Calculated properties

LaAgOSe (P4/nmm) | r²SCAN+rVV10 | volume of the unit cell 157.6 Å³ | number of atoms in the cell 8